DFT results

r²SCAN predicts that Gaᵢ in Zr₃YN₄ in Pm-3m (remark: with one N atom pushed out of its site, with the framework broken) has a Ga binding energy (one added atom) of -6.15 eV.